Calculated properties

At the r2SCAN+rVV10 level, rhombohedral TlNaB2Cl8 [R-3] shows an average Bader charge of Na of 0.89 e, an average Bader charge of Tl of 0.81 e, an average Bader charge of B of 2.05 e and an average Bader charge of Cl of -0.72 e.
At the r²SCAN level, tetragonal WTi [P4/nmm] shows a density ρ of 11.7 g/cc.
At the LDA level, TiMnSe8 [P422] shows a lowest optical phonon frequency at Γ (imaginary shown as negative) of -143.9 1/cm.
At the LDA level, orthorhombic ordered Sn0.5Ge0.5Se [Pmn21] shows a theoretical VBM–CBM gap of 0.5 eV.
At the r²SCAN level, monoclinic Ga2Au2Pd3 [C2/m] (-1% uniaxial deformation along [001]) (remark: doubtful: the cells may differ in a second way, such as a distortion that only some of them made, so their differences needn't come from the stated change) shows an avg. transverse strain ε_T of 1.067 %.
At the r²SCAN level, cubic AuTi3C [Pm-3m] shows an elastic stiffness C11 of 389 GPa, an elastic stiffness C12 of 80.3 GPa and an elastic stiffness C44 of 104 GPa.
According to revTPSS, orthorhombic PtScSi [Pnma] has a density ρ of 9.10 g/cc and a N(E_F) of 0.38 per eV per atom.
At the AMSET (on r2SCAN's bands) level, CaO [P63/mmc] (wavelength: 193, thickness: 2000, diameter: 50, bias: 3, gap: HSE06, bands: semilocal) shows an electron drift mobility in the photodiode of 52.3 cm²/Vs and a hole drift mobility in the photodiode of 7.9 cm²/Vs.
At the vdW-DF-cx level, TaNbW2 [Pmmm] (+3% biaxial strain in the (001) plane, other dimensions held) shows a density of states within about 0.2 eV of the Fermi energy of 0.765 states/eV per atom, a mean Fermi speed of 6.204 10⁵ m/s, a strain energy of 48.68 meV/atom and an average in-plane stress (σ_xx + σ_yy)/2 (tensile > 0) of 14.55 GPa.
According to LDA, tetragonal Al2Co3Nb [P4/mmm] has a density of states within about 0.2 eV of the Fermi energy of 0.514 states/eV per atom.
At the r2SCAN+rVV10 level, the (01-2) triclinic PdAs2F12 surface [P-1] (top layer a half layer of F, then a half layer of F, a half layer of PdAs2, a half layer of F, a half layer of F and 2 F) shows a theoretical electronic band gap of the surface of 1.66 eV.
According to r2SCAN+U, alpha-LiVO5P has a volume of 11 Å³/atom.
According to r2SCAN+rVV10, t-ZrO2(101) deposited on 1L HfS2 (remark: this method missed its lab check) has an electronic contribution to the film's out-of-plane dielectric constant of 5.11.
According to r²SCAN, trigonal WSc2O6 [P321] has an energy above the convex hull of 0.0 meV/atom, a cohesive energy per atom of 6.88 eV atom⁻¹, a density ρ of 5.84 g/cc and a SOC-corrected formation energy of -3.202 eV atom⁻¹.
According to rMS-RPBEl, Zr2IrRu3 [R-3m] (+1.5% biaxial strain in the (0001) plane) (remark: doubtful: the average over energy may be far from the value at the Fermi level itself, and can even change the other way) has a density of states within about 0.2 eV of the Fermi energy of 1.167 states/eV per atom.
At the r2SCAN+rVV10 level, hexagonal ordered Ba0.25Ca0.75Se [P63/mmc] shows a main component V_zz of the EFG tensor at Ba of -11.6 ×10²¹ V/m², an asymmetry parameter of the electric field gradient at Ba of 0.00, a Ba NQCC (absolute value) of 66.4 MHz and a highest pure quadrupole resonance frequency of barium of 33.2 MHz.
At the HSE06 level, tetragonal AuRuZrMg [P4mm] (remark: doubtful: it includes the strain energy of another functional's geometry) shows an E_f of -0.6 eV atom⁻¹.
At the r²SCAN level, CaZrNi2As2 [P63/mmc] shows an energy below which phonons contribute half of the electrical resistivity at 77 K of 11 meV.
At the r2SCAN+U with independent particles and HSE06's gap, where absorption reaches 1 per μm level, tetragonal VBeLiO4 [I-4] (gap: HSE06, wavelength: 589, thickness: 500) (remark: by direct transitions alone, 0.07 eV above the indirect gap) shows an absorption onset (α = 1 μm⁻¹) of 5.35 eV.
At the LDA level, Tl2HfBr2I4 [C2/m] shows a conduction-band effective mass of 0.75 mₑ.
At the r2SCAN + spin-orbit coupling level, holes in SrMgGe [Pnma] (remark: The undoped crystal's own electrons and holes change the coefficient by 10 μV/K or more up to 10¹⁹ per cm³ at 600 K and up to 10²⁰ at 900 K, and the second set's often at heavier doping and lower temperature too. Those values, of which some even have their sign reversed, hang on the gap, and on giving electrons and holes the same relaxation time. r2SCAN usually makes a gap too narrow. HSE06 gives these bands a gap of 0.35 eV) shows a 600 K Seebeck coefficient when doped to 1e+18 carriers per cubic centimeter of -32 μV/K, a 600 K Seebeck coefficient when doped to 1e+19 carriers per cubic centimeter of 256 μV/K, a 600 K Seebeck coefficient when doped to 1e+20 carriers per cubic centimeter of 179 μV/K and a 600 K Seebeck coefficient when doped to 1e+21 carriers per cubic centimeter of 69 μV/K.
At the r2SCAN, from the Fermi surface level, tetragonal TaZr4N4 [I4/m] shows a ⟨ħω_p⟩ of 3.50 eV.
At the G0W0@r2SCAN level, GaP shows a fast impact-ionisation onset E_onset (electrons, G0W0) of 5.95 eV, a theoretical G0W0 quasiparticle gap used in the ionisation rate calculation of 2.41 eV, a G0W0 onset of fast hole-initiated impact ionisation of 5.5 eV and a one-shot GW lifetime of electrons 15 eV above the bottom of the conduction band of 0.51 fs. When it is measured, the band gap is 2.26 eV (cubic, 300 K).
According to r2SCAN+rVV10, orthorhombic RbFrAs3 [Fmmm] has an energy above the convex hull of 1 meV/atom, a density ρ of 4.69 g/cc and a SOC-corrected formation energy of -0.539 eV atom⁻¹.